{"formula": "Nb3V2W2", "sg": "C2/m", "xc": "r2SCAN", "interband imaginary permittivity ε″ at 0.5 eV": 119, "interband imaginary permittivity ε″ at 0.75 eV": 45, "interband imaginary permittivity ε″ at 1 eV": 28, "interband imaginary permittivity ε″ at 1.25 eV": 23, "interband imaginary permittivity ε″ at 1.5 eV": 24, "interband imaginary permittivity ε″ at 2 eV": 25}
{"formula": "Er10Mn13C18", "sg": "#217", "xc": "r2SCAN", "⟨V_Bader⟩(Er) [Å3]": 13.6, "⟨V_Bader⟩(Mn) [Å3]": 11.2, "⟨V_Bader⟩(C) [Å3]": 12.7}
{"formula": "HfGeSi", "sg": "Cmcm", "xc": "r2SCAN", "ΔH_f [eV/atom]": -0.51}
{"formula": "C14 ZrFe2", "xc": "r2SCAN", "⟨V_Bader⟩(Zr) [Å3]": 14.6, "⟨V_Bader⟩(Fe) [Å3]": 15.2}